DFT results

ordered Sn₀.₁₂₅Ge₀.₈₇₅Te (space group R3m, rhombohedral) by hybrid DFT (HSE06) => HSE06 minimum same-k energy spacing from the lowest conduction band to the next near the conduction band minimum (up to 5 eV) 0.02 eV
4H-silicon carbide by hybrid DFT (HSE06) => HSE06 minimum same-k energy spacing from the lowest conduction band to the next near the conduction band minimum (up to 5 eV) 0.10 eV